Al2BiLaO6 (R32); DFT-r2SCAN; unit cell volume (hexagonal axes, Z = 3): 325.2 Å³